Calculated properties

Crystal & Space group & System & Theory & Result \\
\hline
K4CeY3Te8 & R-3m & - & r²SCAN+rVV10 & formation energy from the elements -1.66 eV per atom \\
cubic yttrium sesquioxide & - & H interstitial complexed with Y-site Ca & DFT (r2SCAN) & E_bind (Ca_{Y}⁻ + Hᵢ⁺ -> (Ca_{Y}-Hᵢ)⁰, isolated defects minus complex) 0.47 eV; E_bind (Ca_{Y}⁻ + Hᵢ⁻ -> (Ca_{Y}-Hᵢ)²⁻, isolated defects minus complex) -0.28 eV \\
Zr₃STe₅ & #156 & - & SCAN+rVV10 & formation energy from the elements -1.11 eV per atom \\
ZnO & P63mc & +0.5% biaxial strain in the (11-20) plane & r²SCAN0 & V/N 11.7 Å3/atom \\
MnAgI₄ & #82 & - & r²SCAN+U+rVV10 & net spin moment 0.67 μB per atom \\
P-3m1 Nd2O3(0001) on Cmce P(010) & - & - & r²SCAN+rVV10 & separation work 0.403 J/m^2; shortest nearest-neighbour distance across the interface 2.93 Å; interface dipole -0.0543 eV \\
Ti₀.₇Mn₂.₃AlC & #221 & random alloy & DFT (r2SCAN) & V/N 12.9 Å3/atom \\
LiPt2Cu2 & R-3m & - & DFT (r2SCAN) & r2SCAN resistivity of a square wire of width 8 nm at 300 K 7.5 μΩ-cm \\